Calculated properties

crystal	space group	theory	result
La₇Rh₄Ir	Cm	r2SCAN meta-GGA	D(E_F) with spin-orbit interaction 0.60 per eV per atom; cohesive energy with SOC 5.23 eV per atom
VSbF₂	C2/m	r2SCAN+U+rVV10	D(E_F) with spin-orbit interaction 0.23 per eV per atom
BaLa4Sb5	Immm	r2SCAN+rVV10	D(E_F) with spin-orbit interaction 0.41 per eV per atom
YOs₂Si₂	I4/mmm	r2SCAN meta-GGA	D(E_F) with spin-orbit interaction 0.53 per eV per atom; cohesive energy with SOC 6.56 eV per atom
Pu₃IBr₇	Cm	r2SCAN+rVV10	D(E_F) with spin-orbit interaction 0.81 per eV per atom
La₃InSn₆	Cmmm	r2SCAN meta-GGA	D(E_F) with spin-orbit interaction 0.48 per eV per atom
Sc₄Hf₃Zr	C2/m	r2SCAN meta-GGA	D(E_F) with spin-orbit interaction 1.37 per eV per atom; cohesive energy with SOC 4.90 eV per atom
U₆Fe₁₆Si₇C	Fm3̄m	r2SCAN meta-GGA	D(E_F) with spin-orbit interaction 1.06 per eV per atom
Ni₈Ir₂Ge	C2/m	r2SCAN meta-GGA	D(E_F) with spin-orbit interaction 1.15 per eV per atom
Y₃Pt₂Si₂	Cmcm	r2SCAN meta-GGA	D(E_F) with spin-orbit interaction 0.57 per eV per atom; cohesive energy with SOC 5.73 eV per atom
Ta₁₀Nb	C2/m	r2SCAN meta-GGA	D(E_F) with spin-orbit interaction 1.27 per eV per atom; cohesive energy with SOC 7.41 eV per atom
YNiSn	P6̄2m	r2SCAN meta-GGA	D(E_F) with spin-orbit interaction 0.36 per eV per atom
Cu₂HgMnSe₄	I4̄2m	r2SCAN meta-GGA	D(E_F) with spin-orbit interaction 0.38 per eV per atom
W2CoIr9	P4/mmm	r2SCAN meta-GGA	D(E_F) with spin-orbit interaction 0.51 per eV per atom; cohesive energy with SOC 6.67 eV per atom
HfNi7	Fm-3m	r2SCAN meta-GGA	D(E_F) with spin-orbit interaction 0.95 per eV per atom; cohesive energy with SOC 4.87 eV per atom
Tl2BaIrO6	Pmn21	r2SCAN meta-GGA	D(E_F) with spin-orbit interaction 0.22 per eV per atom